{"formula": "monoclinic iron indium oxide (Fe2InO4)", "sg": "C2/m", "xc": "r²SCAN", "conventional cell volume [Å³]": 330.1, "number of atoms in the cell": 28, "volume per atom [Å³]": 11.79}
{"formula": "Cs2KCu3AsP", "sg": "R3m", "xc": "r²SCAN", "conventional cell volume (hexagonal axes, 24 atoms) [Å³]": 693.3}
{"formula": "cubic Al4SbAs3", "sg": "P-43m", "xc": "LDA", "conventional cell volume [Å³]": 190.6, "number of formula units Z": 1}
{"formula": "monoclinic NaLu(SO4)2", "sg": "P2_1/m", "xc": "r²SCAN", "conventional cell volume [Å³]": 298.3, "number of atoms in the cell": 24}